We ran r²SCAN0 on orthorhombic BaLuAuTe3 (Cmcm, no. 63) and found that its volume of the conventional unit cell is 756.8 Å³ and its number of atoms in the cell is 24.
When LuYIn2O6 (Imm2) is calculated with DFT (PBEsol), the unit-cell volume is 263.1 Å³, the number of atoms in the cell is 20 and the volume per atom is 13.16 Å³.